Computed values

When trigonal Pd₄Cu₃Ga₂ (space group P3̄m1, no. 164) is calculated with r2SCAN meta-GGA (remark: metallic, and in good metals electrons carry most of the heat), the ratio of bulk modulus to shear modulus is 3.21, the longitudinal elastic wave velocity (vl) is 4.84 km s⁻¹, the S-wave velocity VS is 2.27 km s⁻¹, the mean sound speed is 2.55 km s⁻¹, the ΘD is 319 K and the minimum lattice contribution to the thermal conductivity is 0.92 W/mK.
When orthorhombic Sc₃Zn (space group Immm, no. 71) is calculated with r2SCAN meta-GGA, the mean Sc Bader volume is 16.2 Å3 and the mean Zn Bader volume is 31.4 Å3.